Simulation summary

Task: estimate the PET-OMat-S (machine-learned potential) result for tetragonal Al$_2$B$_3$N$_3$P$_2$ (I-4m2, tetragonal).
Answer: bulk modulus B 180 GPa

Q: What does r2SCAN give for ScZr3Ni2 (Pmc21)?
A: The bulk modulus B is 102 GPa.